formula & space group & method & remark & result \\
\hline
sodium sulfide (Na2S) & No. 160 & r²SCAN & - & total spin moment 0.00 μB/formula unit \\
cubic Ti2CuS4 & - & r²SCAN & - & magnetic moment 0.75 μB per formula unit \\
KCuTeO5 & P21/m & r²SCAN+rVV10 & - & net moment per formula unit 0.00 μB \\
radium iron arsenide (RaFe2As2) & No. 139 & r²SCAN & - & total spin moment 0.00 μB/formula unit \\
LiPdCrO4 & Imma & r²SCAN+U & - & net magnetic moment 1.00 μB per formula unit \\
lutetium scandium tungsten nitride (LuScW2N6) & No. 15 & r²SCAN+rVV10 & - & magnetic moment 0.00 μB per formula unit \\
platinum cadmium thallium boride (Pt4CdTlB2) & No. 121 & PBEsol & - & total magnetic moment 0.00 μB per formula unit \\
ThZr2I6 & P63/mcm & r²SCAN+rVV10 & - & magnetic moment 0.00 μB/formula unit \\
Na5P3O10·6H2O & No. 2 & r²SCAN & - & net moment per formula unit 0.00 μB \\
Ti5Cr3C2N2 & C2 & PBEsol & another spin order may be lower & total spin moment 0.83 μB/formula unit \\
NiHg2OF4 & No. 36 & PBE+U & another spin order may be lower & magnetic moment 2.0 μB/formula unit \\
lithium iron hafnium oxide (LiFeHf2O6) & No. 146 & PBE+U & another spin order may be lower & total magnetic moment 5.0 μB/formula unit \\
Y-Ni-Al compound Y10NiAl3 & No. 194 & r²SCAN & - & net magnetic moment 2.33 μB/formula unit \\
magnesium manganese scandium oxide (MgMnSc2O6) & No. 148 & r²SCAN+U & - & net magnetic moment 3.0 μB/formula unit \\
TaHfGe2As2 & No. 99 & PBEsol & - & total magnetic moment per formula unit 0.00 μB \\
copper scandium oxide (Cu6ScO8) & No. 225 & r²SCAN & - & total magnetic moment per formula unit 0.92 μB \\